{"formula": "Ir2CoGa", "sg": "P4/mmm", "xc": "r2SCAN", "ε′(633 nm)": 8.4, "absorptive part ε2 of the complex permittivity for 633 nm light": 23}
{"formula": "Ca2GdTaO6", "sg": "Pc", "xc": "r²SCAN shifted to the HSE06 gap", "RI at 589 nm (16° from the c axis)": 1.96, "b-axis refractive index at 589 nm": 2.00, "refractive index at 589 nm for light polarized at 18° to a": 2.01}
{"formula": "RuAsTe", "sg": "P21/c", "xc": "BEEF-vdW", "remark": "without LO-TO splitting", "ω_max(Γ) [cm-1]": 278}
{"formula": "SnSi5", "sg": "C2/m", "xc": "r2SCAN", "electron band mass [m₀]": 0.27}
{"formula": "SrSeO4 (strontium selenate)", "sg": "Cmce", "xc": "r2SCAN", "electron band mass [m₀]": 0.57}
{"formula": "NbMnFe2Co4", "sg": "I4/mmm", "xc": "r2SCAN", "V/N [Å^3/atom]": 12.4}
{"formula": "Sc5Rh3", "sg": "P63/mcm", "xc": "r2SCAN", "lightness (L*)": 75, "a*": 5, "b* value": -2, "CIELAB chroma C*": 5}
{"formula": "Li2CO3", "sg": "P63/mcm", "xc": "r2SCAN", "2p-projected electron count per C site in the occupied bands": 1.4, "centroid of the occupied C 2p PDOS (E_VBM = 0) [eV]": -6.34, "2p-projected electron count per O site in the occupied bands": 4.9, "centroid of the occupied O 2p PDOS (E_VBM = 0) [eV]": -3.37}
{"formula": "CoSbS2", "sg": "R-3m", "xc": "r2SCAN", "Co 3d partial density of states at the Fermi level per eV per Co atom": 0.092, "Sb 5s partial density of states at the Fermi level per eV per Sb atom": 0.050, "Sb 5p partial density of states at the Fermi level per eV per Sb atom": 0.37, "S 3p partial density of states at the Fermi level per eV per S atom": 0.042}
{"formula": "MoO3/GaSe heterobilayer", "xc": "HSE06 with r²SCAN's spin-orbit shift", "remark": "unreliable, as it has next to no gap", "calculated band gap of GaSe [eV]": 2.983, "calculated band gap of MoO3 [eV]": 3.037}
{"formula": "Cs2CdV2O6Cl2", "sg": "Cm", "xc": "r2SCAN", "elastic tensor component C46 [GPa]": -0.4}
{"formula": "tetragonal zirconium dioxide", "case": "(100)-plane biaxial strain: -1%", "xc": "rigid-ion Morse (force field)", "remark": "doubtful", "strain-induced change in total energy [meV/atom]": 3.904, "average in-plane stress (tensile positive) [GPa]": -5.799}
{"formula": "ZrNb14W", "sg": "Cmmm", "xc": "r2SCAN", "4d-projected electron count per Zr site in the occupied bands": 3.1, "occupied Zr 4d band center relative to the Fermi level [eV]": -1.68, "4d-projected electron count per Nb site in the occupied bands": 4.2, "occupied Nb 4d band center relative to the Fermi level [eV]": -1.66, "5d-projected electron count per W site in the occupied bands": 4.9, "occupied W 5d band center relative to the Fermi level [eV]": -1.82}
{"formula": "Na2O", "sg": "Fm-3m", "xc": "r2SCAN", "calculated smallest direct gap [eV]": 2.62}
{"formula": "TiO (titanium monoxide)", "sg": "P1", "xc": "r²SCAN+U", "shear modulus μ [GPa]": 117, "Young modulus [GPa]": 281, "Poisson ratio": 0.20, "density [g cm⁻³]": 4.97, "K [GPa]": 155, "Ranganathan–Ostoja-Starzewski anisotropy index": 0.08, "experiment": "TiO (phase not stated): density = 4.95 g/cm³ (298 K)"}
{"formula": "3R-silver indium oxide", "xc": "r²SCAN+rVV10", "cohesive energy E_coh [eV/atom]": 4.15}
{"formula": "Na2BePbP2", "sg": "P3m1", "case": "-1% biaxial strain in the (0001) plane", "xc": "LDA", "strain-induced change in total energy [meV/atom]": 1.877, "average in-plane stress (tensile positive) [GPa]": -1.464}
{"formula": "Tl3VO4 (thallium(I) orthovanadate)", "sg": "Imm2", "xc": "HSEsol", "formation energy from the elements [eV/atom]": -1.54}
{"formula": "SrCu4Au8", "sg": "I4/mmm", "xc": "r2SCAN", "Drude plasma frequency [eV]": 5.02, "rms band velocity at the Fermi level [×10⁵ m/s]": 7.91, "ρ0λ product [×10⁻¹⁶ Ω m²]": 16.8, "plasma frequency along the direction where it is lowest [eV]": 4.32, "largest principal value of ωp [eV]": 5.34, "ρ0λ along the best axis [×10⁻¹⁶ Ω m²]": 15.4}
{"formula": "W2O3", "sg": "R-3c", "xc": "r²SCAN+U", "magnetic moment [μB/atom]": 0.00}
{"formula": "NiAl2", "case": "(100)-oriented film, film thickness ca. 8 Å, Miller indices {100} in the underlying tetragonal lattice, Si substitution at the outermost Al positions", "xc": "PBEsol", "⟨dNN⟩ [Å]": 2.431, "out-of-plane distance between the outermost atoms [Å]": 5.978, "distance from a substituent to the closest unsubstituted atom of the slab [Å]": 2.534}
{"formula": "NaSmCoWO6", "sg": "P21", "xc": "r²SCAN+U", "Na root mean square displacement (1D RMSD) at 298 K [Å]": 0.118, "Sm root mean square displacement (1D RMSD) at 298 K [Å]": 0.069, "Co root mean square displacement (1D RMSD) at 298 K [Å]": 0.069, "W root mean square displacement (1D RMSD) at 298 K [Å]": 0.059, "O root mean square displacement (1D RMSD) at 298 K [Å]": 0.083}
{"formula": "TiTaNb2C3", "sg": "R3m", "xc": "HSE03", "N(E) within ~0.2 eV of EF [states/eV per atom]": 0.409}
{"formula": "Y2Pd4GaSn3", "sg": "P-4m2", "xc": "r2SCAN", "Y 4d partial density of states at the Fermi level per eV per Y atom": 0.77, "Pd 4d partial density of states at the Fermi level per eV per Pd atom": 0.25, "Ga 4s partial density of states at the Fermi level per eV per Ga atom": 0.035, "Ga 4p partial density of states at the Fermi level per eV per Ga atom": 0.34, "Sn 5s partial density of states at the Fermi level per eV per Sn atom": 0.028, "Sn 5p partial density of states at the Fermi level per eV per Sn atom": 0.43}